Simulation summary

Task: estimate the r²SCAN result for Mg3CrN3 (space group P63/mmc).
Answer: Cr 3d electron count per atom (filled states) 4.6, VBM-referenced center of mass of the occupied Cr 3d partial DOS -3.12 eV, N 2p electron count per atom (filled states) 4.6 and VBM-referenced center of mass of the occupied N 2p partial DOS -3.86 eV

Q: What does r²SCAN with spin–orbit coupling give for Zn4InGaO7 (space group P63/mmc)?
A: The thermopower S (undoped, T = 900 K) is -713 uV/K.